* Ta7Mo intermetallic (space group #166): EAM (force field) unit-cell volume (hexagonal axes, Z = 3) 423.9 Å³
* strontium iron tungsten selenide Sr2FeWSe6 (space group #225): DFT (PBEsol) unit-cell volume 957.3 Å³, number of atoms in the cell 40
* Al2NP (space group R3m): DFT (PBE) unit-cell volume (hexagonal axes) 183.4 Å³, number of formula units Z 3
* GaYO2S (space group #99): r2SCAN meta-GGA unit-cell volume 77.31 Å³, number of atoms in the cell 5